Compound	Symmetry	Theory	Result
Ba2Bi4CaLi4Sr	#12	DFT (PBEsol)	cell volume 701.8 Å³; number of atoms in the cell 24
PbAl	R-3m	DFT (PBEsol)	conventional cell volume (hexagonal axes, 6 atoms) 146.8 Å³; volume per atom 24.47 Å³
rubidium aluminate	#227	r2SCAN meta-GGA	unit cell volume (32 atoms) 517.8 Å³
AlGaLu2O6	#146	DFT (PBE)	conventional cell volume (hexagonal axes) 344.7 Å³; number of atoms in the cell 30
Si3TiV4	#140	DFT (PBE)	unit cell volume 429.5 Å³; number of formula units Z 4
strontium tungstate	#141	r2SCAN meta-GGA	conventional cell volume (Z = 4) 405.6 Å³
rock-salt barium sulfide	#225	rSCAN	cell volume V (Z = 4) 266.4 Å³; volume per atom 33.30 Å³
LiK2F6	P-62m	DFT (PBEsol)	cell volume V (9 atoms) 125.4 Å³